First-principles data

At the MACE-MPA-0 (machine-learned potential) level, IrTe2 (P-3m1) shows a unit cell volume of 76.30 Å³ and a number of formula units Z of 1. According to r2SCAN, Rb2TlBiO3 (R3m) has a unit cell volume (hexagonal axes, 21 atoms) of 520.8 Å³. At the LDA+SOC level, NbTaAl10 (P312) shows a cell volume V of 188.6 Å³ and a number of formula units Z of 1. At the MACE-MPA-0 (machine-learned potential) level, Ca2IrZnO6 (R3) shows a cell volume V (hexagonal axes) of 367.8 Å³, a number of formula units Z of 3 and a volume per atom of 12.26 Å³. According to Stillinger-Weber (force field), Cd5ZnSe3STe2 (Cm) has a conventional cell volume of 678.9 Å³ and a number of atoms in the cell of 24. According to r2SCAN, Y3MnIr8 (R3m) has a cell volume (hexagonal axes) of 627.5 Å³, a number of formula units Z of 3 and a volume per atom of 17.43 Å³. At the HSE06 level, La2Si3O9 (C2/c) shows a unit cell volume (56 atoms) of 877.0 Å³. At the PET-MAD-S 1.6 (machine-learned potential) level, MoGe (P6/mmm) shows a cell volume of 107.0 Å³, a number of formula units Z of 3 and a volume per atom of 17.84 Å³.